Calculated properties

Compound & Symmetry & Functional & Result \\
\hline
hcp Fe & No. 194 & SevenNet-l3i5 (machine-learned potential) & unit cell volume (2 atoms) 20.55 Å³; volume per atom 10.27 Å³ \\
bcc Bi & - & r2SCAN & unit cell volume (2 atoms) 62.12 Å³ \\
SrLiP & No. 62 & r2SCAN & unit cell volume 261.2 Å³; number of formula units Z 4 \\
ZrSiC2 & P63mc & WC & unit cell volume (8 atoms) 105.0 Å³ \\
AlTiSr₂O₆ & No. 225 & MACE-MPA-0 (machine-learned potential) & unit cell volume (40 atoms) 472.4 Å³; volume per atom 11.81 Å³ \\
TaMgLiO₃ & No. 8 & r2SCAN+rVV10 & unit cell volume (Z = 4) 227.3 Å³; volume per atom 9.470 Å³ \\
AgTmS₂ & No. 109 & r2SCANh & unit cell volume (16 atoms) 340.0 Å³ \\
AlRu₂W & No. 225 & PBE & unit cell volume 230.0 Å³; number of atoms in the cell 16 \\
NbTiBaKO₆ & No. 216 & PBEsol & unit cell volume 504.0 Å³; number of formula units Z 4; volume per atom 12.60 Å³ \\
Sr2PdH6 & Fm-3m & r2SCAN & unit cell volume (Z = 4) 441.0 Å³ \\
AlNdGe₂ & No. 164 & r2SCAN & unit cell volume 177.9 Å³; number of atoms in the cell 8 \\
HfAc₂SeS₄ & No. 26 & r2SCAN+rVV10 & unit cell volume 392.2 Å³; number of formula units Z 2 \\
Cd₃Cu₂O₅ & No. 14 & r2SCAN+U & unit cell volume 477.2 Å³; number of atoms in the cell 40 \\
Ga2Al2PSb3 & R3m & r2SCAN & unit cell volume (hexagonal axes) 647.4 Å³; number of formula units Z 3; volume per atom 26.97 Å³ \\
PbC₃O₈ & No. 65 & PBE & unit cell volume (24 atoms) 249.1 Å³ \\
SnCa₂O₄ & No. 64 & r2SCAN & unit cell volume (Z = 4) 379.4 Å³ \\
A15 AuV₃ & - & r2SCAN & unit cell volume 113.4 Å³; number of formula units Z 2 \\
AlInN₂ & No. 156 & PET-MAD-S 1.6 (machine-learned potential) & unit cell volume 51.48 Å³; number of atoms in the cell 4 \\
AgSr & No. 63 & r2SCAN & unit cell volume (Z = 4) 253.2 Å³ \\
Y₅SrP₂S₄ & No. 194 & r2SCAN & unit cell volume (24 atoms) 543.6 Å³ \\
BeCd₂MgSSe₃ & No. 6 & HSE06 & unit cell volume (Z = 1) 193.6 Å³ \\
Zn₃K₂P₂Br₂ & No. 46 & PET-MAD-S 1.6 (machine-learned potential) & unit cell volume 973.8 Å³; number of formula units Z 4 \\
Al₂Ga₃InP₆ & No. 156 & PBE & unit cell volume (12 atoms) 260.8 Å³; volume per atom 21.73 Å³ \\
V₂Ti₄O₁₃ & No. 12 & r2SCAN+rVV10 & unit cell volume 913.5 Å³; number of formula units Z 4 \\
fluorite-type Ga₂Pt & - & SevenNet-0 (machine-learned potential) & unit cell volume (12 atoms) 216.4 Å³ \\
BaAuAs & P63/mmc & HSEsol & unit cell volume 159.2 Å³; number of formula units Z 2; volume per atom 26.54 Å³ \\
Sc₂SbSe & No. 123 & rev-vdW-DF2 & unit cell volume 90.79 Å³; number of atoms in the cell 4 \\
Ag₃Pt & No. 221 & HSE12 & unit cell volume 67.39 Å³; number of atoms in the cell 4 \\
InAl₃Zr₈ & No. 44 & N12 & unit cell volume 496.8 Å³; number of atoms in the cell 24 \\
Ni₂ZrHfGe₄ & No. 99 & HSE12 & unit cell volume 127.3 Å³; number of formula units Z 1; volume per atom 15.91 Å³ \\
NiPt2Ga4 & P4/mmm & r2SCAN & unit cell volume 104.2 Å³; number of atoms in the cell 7; volume per atom 14.88 Å³ \\
hcp Ag & No. 194 & optB88-vdW & unit cell volume (2 atoms) 35.31 Å³ \\